DFT results

BaLaNiO4 (I4mm) / r²SCAN+U / barium 5d density of states at the Fermi energy per eV per barium atom 0.013 / lanthanum 5d density of states at the Fermi energy per eV per lanthanum atom 0.014 / lanthanum 4f density of states at the Fermi energy per eV per lanthanum atom 0.005 / nickel 3d density of states at the Fermi energy per eV per nickel atom 0.19 / oxygen 2p density of states at the Fermi energy per eV per oxygen atom 0.15
gurimite (barium orthovanadate) / BLYP / calculated Eg^dir 3.78 eV [measured: optical gap = 4.0 eV (rhombohedral, fundamental absorption boundary, optical absorption)]
GdMo2SbO9 (C2/c) / DFT (r2SCAN) / E above hull 0.0 meV per atom / atomization energy per atom 5.71 eV atom⁻¹ / density 4.93 g/cc / ΔHf (incl. SOC) -2.366 eV atom⁻¹
CaS2O6 (R3) / HSE06+D3(BJ) (remark: doubtful) / hole conductivity effective mass (directional harmonic mean) 2.359 m_e
RaThAs2 (R-3m) / r²SCAN+rVV10 / principal EFG component Vzz at the Ra site -19.0 ×10²¹ V/m² / ηQ(Ra) 0.00 / principal EFG component Vzz at the Th site 8.16 ×10²¹ V/m² / ηQ(Th) 0.00 / unsigned quadrupole coupling constant (QCC) of Th 613 MHz / maximum thorium nuclear quadrupole resonance (NQR) frequency 184 MHz
AgCrI4 (C2/m) / hybrid DFT (HSE06) / maximum absolute local magnetic moment on Cr (atomic-sphere integration) 3.25 Bohr magnetons / maximum absolute local magnetic moment on I (atomic-sphere integration) 0.11 Bohr magnetons
Ag2AlBO4 (I-4), (100) surface, 9.6 Å film / r²SCAN+rVV10 / E_vac − E_CBM 4.31 eV
delta′-strontium metasilicate (10-2), terminated by O (out of SrO) over Sr (out of SrO) and Si, from the bulk band edges / hybrid DFT (HSE06) / surface ionisation energy 6.41 eV
amorphous Hf80La20 oxide / r²SCAN+rVV10 (remark: a learned potential made the glass) / density 8.653 g/cc / modulus of elasticity in tension 135.803 GPa / mean coordination of the cations 6.553 / bond length averaged over all bonds 2.200 Å / formation energy -3.753 eV atom⁻¹
C20H18OS (P21) / r²SCAN+rVV10 / ⟨V_Bader⟩(C) 9.7 Å³ / ⟨V_Bader⟩(H) 6.7 Å³ / ⟨V_Bader⟩(O) 19.1 Å³ / ⟨V_Bader⟩(S) 24.8 Å³
ScBeSi (P63/mmc) / r²SCAN+rVV10 / formation energy from the elements -0.64 eV atom⁻¹
MoCuNi2 (I4/mmm) / TM / atomic volume 11.8 Å^3/atom
NdAg2Si2 (I4/mmm) / DFT (r2SCAN) / formation energy from the elements -0.47 eV atom⁻¹
Au2N2C2SO (Pm), +3% biaxial strain in the (001) plane, other dimensions held / HSE06+D3 / frequency of the lowest Γ-point optical mode (negative values denote imaginary frequencies) 33.46 cm⁻¹
TiSnS2 (P63/mmc) / DFT (r2SCAN) / ρ × λ (worst axis) 68.0 ×10⁻¹⁶ Ω m² / charge-current spin polarization Pj -8 %
Sr3Ga4O9 (P-1), n-type carriers / r²SCAN with spin–orbit coupling / Seebeck coefficient at 600 K and a carrier concentration of 1e+18 cm⁻³ -461 μV/K / Seebeck coefficient at 600 K and a carrier concentration of 1e+19 cm⁻³ -266 μV/K / Seebeck coefficient at 600 K and a carrier concentration of 1e+20 cm⁻³ -102 μV/K
ThAl (Cmcm) / DFT (r2SCAN) / G 41.4 GPa / modulus of elasticity in tension 105 GPa / Poisson's ratio ν 0.27 / density 7.96 g/cc / bulk modulus B 74.3 GPa / A^U 0.91 [measured: density = 8.111 g/cm³ (X-ray density)]
CGa4Cl6O (R3m) / rVV10 / effective mass of electrons 1.55 m_e
Sr4SnTe5 (I4), at 300 K / r²SCAN+rVV10 / lattice thermal conductivity along the a axis within a single 100 nm grain 2.1 W m⁻¹ K⁻¹ / κL along b in a single 100 nm grain 2.1 W m⁻¹ K⁻¹ / lattice contribution to the thermal conductivity along c within one grain of size 100 nm 2.7 W m⁻¹ K⁻¹
ZnInGaTe4 (I-4) / r²SCAN with spin–orbit coupling / intrinsic thermopower at 600 K -361 μV/K / intrinsic thermopower at 900 K -244 μV/K
Au8In2Al3 (Cmmm) / DFT (r2SCAN) / DOS at the Fermi level (SOC included) 0.30 per eV per atom
Sc2Ni3Si4 (Cmce) / DFT (r2SCAN) / closest Ni–Si contact distance 2.30 Å / closest Sc–Si contact distance 2.76 Å
Ba15SrMn8I48 (P1) / r²SCAN+U+rVV10 / incompressibility 21 GPa
Bi8Se9 (R-3m), dilute Si impurity / r²SCAN+rVV10 (remark: it replaces Bi) / solution energy referenced to the solute chemical potential at saturation 1.21 eV / misfit volume ΔV -15.2 Å³ per solute atom